First-principles data

| Compound | Space group | System | Functional | Film refractive index at 365 nm | Extinction coefficient k of the film at 365 nm |
|---|---|---|---|---|---|
| α-manganese molybdate | C2/m | gap: HSE06, wavelength: 365, period: 100, width: 30, height: 150 | r²SCAN+U with the gap of HSE06, with independent particles | 2.37 | 0.00 |